{"formula": "orthorhombic ordered Sb₂Se₂.₅S₀.₅", "sg": "Pmn2₁, no. 31", "xc": "PBE+D3(BJ)", "volume of the conventional unit cell [Å³]": 520.5, "number of atoms in the cell": 20}
{"formula": "tetragonal Ag4 Au4 Sn1", "sg": "I4/mmm, no. 139", "xc": "MACE-MPA-0 (machine-learned potential)", "conventional cell volume [Å³]": 335.7, "number of formula units Z": 2}
{"formula": "hexagonal C1 Si1 Zr2", "sg": "P6₃/mmc, no. 194", "xc": "r²SCAN", "volume of the conventional unit cell (Z = 2) [Å³]": 129.7}
{"formula": "trigonal Hf1 N3 Nb1 Zr1", "sg": "P-3m1, no. 164", "xc": "GGA-PBEsol", "unit-cell volume [Å³]": 134.3, "number of formula units Z": 2}